Computed values

Crystal & Space group & System & Method & Remark & Result \\
\hline
Nd2ReC2 & Pnma & - & DFT (r2SCAN) & - & density of states at the Fermi level 0.38 per eV per atom \\
(010) Pb₄SnS₃Se₂ surface & Cm, no. 8 & 8.4 Å thick & vdW-DF-cx & - & valence band maximum below the vacuum level 4.53 eV \\
PbTcO3 & Fd-3m & - & DFT (r2SCAN) & - & real permittivity ε′ at 633 nm 3.4; ε_2 at 633 nm 4.2 \\
LaMgPdGa₂ & Imm2, no. 44 & - & DFT (r2SCAN) & - & density of states at the Fermi level 0.45 per eV per atom \\
C₁₄H₁₈ClCuN₄S₂ & P-1, no. 2 & - & r2SCAN+rVV10 & - & E_hull 169 meV per atom; E_coh 4.64 eV per atom; calculated density 1.64 g/cm³ \\
Ca2Ag4GaAl3 & P-4m2 & - & DFT (r2SCAN) & - & maximum ρλ over the transport axes 21.9 ×10⁻¹⁶ Ω m² \\
BaZrO₃(100)/tetragonal ZrO₂(001) interface & - & - & r2SCAN+rVV10 & - & work of separation per unit area 1.52 J m-2; smallest cross-interface atomic separation 1.99 Å; interfacial dipole shift -0.907 eV \\
InSn₃ & I-42d, no. 122 & - & DFT (PBEsol) & without LO-TO splitting & maximum zone-center phonon frequency (no LO-TO splitting) 145 cm-1 \\
Cr₂SbS₂ & P2₁/m, no. 11 & - & DFT (r2SCAN) & - & elastic tensor component C46 6.4 GPa \\
(100) Cu₃AlTe₄ surface & I-42m, no. 121 & - & r2SCAN+rVV10 & - & surface energy 0.55 J m-2 \\
CaNiGa & P4/nmm, no. 129 & - & DFT (r2SCAN) & - & per-atom electron population of the occupied Ni(3d) states 8.9; centroid of the occupied Ni 3d PDOS (E_F = 0) -1.87 eV; per-atom electron population of the occupied Ga(4s) states 1.5; centroid of the occupied Ga 4s PDOS (E_F = 0) -6.55 eV; per-atom electron population of the occupied Ga(4p) states 2.9; centroid of the occupied Ga 4p PDOS (E_F = 0) -2.32 eV \\
TiNbMoCu & Pmmm, no. 47 & (1,1) superlattice & DFT (r2SCAN) & - & E_form -0.07 eV per atom \\
In3Al2P3As2 & R3m & - & MS0 & - & cell volume per atom 24.7 Å^3/atom \\
La2PdGa & Amm2 & - & DFT (r2SCAN) & - & G-modulus 7.1 GPa; E-modulus 20.4 GPa; ν 0.44; calculated density 7.02 g/cm³; bulk modulus B 50.5 GPa; A^U 7.8 \\
B2 NiSi & Pm-3m & - & DFT (r2SCAN) & - & magnetic moment per atom 0.00 μ_B/atom \\
V₃B₄ & Immm, no. 71 & - & DFT (r2SCAN) & - & plasma frequency 5.0 eV; root-mean-square Fermi velocity 0.46 ×10⁶ m/s; N(E_F) for both spins 0.38 per eV per atom; electron-phonon coupling strength 0.28; transport electron-phonon coupling constant 0.29; λ_tr-weighted median phonon energy 39 meV \\